Calculated properties

InNa₂Rb₃F₉ in P-3m1, no. 164 by DFT-r2SCAN → magnetisation μ_0M 0.047 T, spin polarization at the Fermi level -100 %
RuBe2 in P63/mmc by DFT-r2SCAN → magnetisation μ_0M 0.13 T, spin polarization at the Fermi level 18 %
Ni₂Mn₃FeP₆O₂₄ in P1, no. 1 by r²SCAN+U → magnetisation μ_0M 0.028 T
CuPd₈ in I4/mmm, no. 139 by DFT-r2SCAN → magnetisation μ_0M 0.038 T, spin polarization at the Fermi level -1 %
TiNbPt2 in P4/mmm by DFT-r2SCAN → magnetisation μ_0M 0.13 T, spin polarization at the Fermi level 11 %
FeMn₂C in P2₁/c, no. 14 by DFT-r2SCAN → magnetisation μ_0M 0.57 T, spin polarization at the Fermi level 3 %
Ga₄Fe₃V₉ in Pm, no. 6 by DFT-r2SCAN → magnetisation μ_0M 0.068 T, spin polarization at the Fermi level 31 %
PuZnCsSe₃ in Cmcm, no. 63 by r²SCAN+rVV10 → magnetisation μ_0M 0.32 T